Computed values

* BaSrTi<sub>2</sub>O<sub>6</sub> (P4/mmm, no. 123): DFT (PBEsol) minimum optical phonon frequency ω<sub>min</sub> at the Γ point (imaginary modes negative) -122.8 cm^-1, ε<sub>∞</sub> (isotropic average) 6.562, isotropically averaged refractive index n(λ → ∞) 2.562, optical birefringence (extraordinary minus ordinary) 0.002 [experiment: Ba0.5Sr0.5TiO3 (alloy, Pm-3m): electronic permittivity 5.72 (298 K, square of refractive index, film deposited at 40% OMR, refractive index squared), refractive index 2.45 (film, at 470 nm, 298 K)]
* α-Sn, [111] axis strained uniaxially by -1%: PET-OMat-S (machine-learned potential) minimum optical phonon frequency ω<sub>min</sub> at the Γ point (imaginary modes negative) 178.3 cm^-1
* Ba<sub>2</sub>ZnN<sub>2</sub> (I4/mmm, no. 139): DFT (PBEsol) minimum optical phonon frequency ω<sub>min</sub> at the Γ point (imaginary modes negative) 77.61 cm^-1, mean phonon thermal conductivity κ<sub>ph</sub> at a temperature of 300 K 2.553 W/mK, basal-plane (⊥ c) lattice thermal conductivity at T = 300 K 2.257 W/mK, κ<sub>ph</sub> ∥ c at 300 K 3.144 W/mK, Tr(κ<sub>L</sub>)/3 at 300 K with zero isotopic mass variance 2.568 W/mK
* InBAl<sub>2</sub>As<sub>4</sub> (Pm, no. 6): PET-MAD-S 1.6 (machine-learned potential) minimum optical phonon frequency ω<sub>min</sub> at the Γ point (imaginary modes negative) 70.26 cm^-1
* NiCd<sub>4</sub> (Im-3m, no. 229): DFT (PBEsol) minimum optical phonon frequency ω<sub>min</sub> at the Γ point (imaginary modes negative) 15.54 cm^-1
* anatase-type ZrO<sub>2</sub>: DFT-LDA minimum optical phonon frequency ω<sub>min</sub> at the Γ point (imaginary modes negative) 120.7 cm^-1
* tetragonal LaC<sub>2</sub> (I4/mmm, no. 139), at a pressure of 4 GPa: DFT (PBEsol) minimum optical phonon frequency ω<sub>min</sub> at the Γ point (imaginary modes negative) 307.4 cm^-1
* TiRuNiAl (P4mm, no. 99): DFT (PBEsol) minimum optical phonon frequency ω<sub>min</sub> at the Γ point (imaginary modes negative) 170.9 cm^-1, phonon-limited basal-plane resistivity at 300 K 15.90 uOhm cm, 300 K lattice-scattering resistivity along c 44.50 uOhm cm, electron-phonon coupling strength λ 0.251, electron mean free path λ (300 K) 15.55 nm
* anatase HfO<sub>2</sub>: DFT (PBE) minimum optical phonon frequency ω<sub>min</sub> at the Γ point (imaginary modes negative) 114.0 cm^-1, ε<sub>∞</sub> (isotropic average) 4.080, isotropically averaged refractive index n(λ → ∞) 2.020, optical birefringence (extraordinary minus ordinary) -0.022 [experiment: HfO2 (phase not stated): electronic permittivity 4 (refractive index squared), refractive index 2.122 (at 589 nm)]
* ordered AlAs<sub>0.5</sub>Sb<sub>0.5</sub> (P-4m2, no. 115), at a pressure of 3 GPa: DFT (PBEsol) minimum optical phonon frequency ω<sub>min</sub> at the Γ point (imaginary modes negative) 64.42 cm^-1, mean phonon thermal conductivity κ<sub>ph</sub> at a temperature of 300 K 32.69 W/mK, basal-plane (⊥ c) lattice thermal conductivity at T = 300 K 34.35 W/mK, κ<sub>ph</sub> ∥ c at 300 K 29.37 W/mK, Tr(κ<sub>L</sub>)/3 at 300 K with zero isotopic mass variance 33.20 W/mK
* NbRh<sub>2</sub>Al (P4/mmm, no. 123): DFT-LDA minimum optical phonon frequency ω<sub>min</sub> at the Γ point (imaginary modes negative) 134.6 cm^-1
* B<sub>2</sub>PSb (R3m, no. 160), under biaxial strain of +1% in the (0001) plane: MACE-MPA-0+D3(BJ) (machine-learned potential) minimum optical phonon frequency ω<sub>min</sub> at the Γ point (imaginary modes negative) 123.9 cm^-1
* Ru, at a pressure of 6 GPa: DFT-LDA minimum optical phonon frequency ω<sub>min</sub> at the Γ point (imaginary modes negative) 204.3 cm^-1
* LaPS4 (I-4): DFT (PBEsol) minimum optical phonon frequency ω<sub>min</sub> at the Γ point (imaginary modes negative) 50.20 cm^-1
* GaAlSb2 (P-4m2), at 2 GPa: PET-OMAD-S+D3(BJ) (machine-learned potential) minimum optical phonon frequency ω<sub>min</sub> at the Γ point (imaginary modes negative) 47.64 cm^-1, mean phonon thermal conductivity κ<sub>ph</sub> at a temperature of 300 K 24.70 W/mK, basal-plane (⊥ c) lattice thermal conductivity at T = 300 K 24.83 W/mK, κ<sub>ph</sub> ∥ c at 300 K 24.43 W/mK, Tr(κ<sub>L</sub>)/3 at 300 K with zero isotopic mass variance 25.23 W/mK
* CuAl2 (P-3m1): DFT (PBEsol) minimum optical phonon frequency ω<sub>min</sub> at the Γ point (imaginary modes negative) 160.7 cm^-1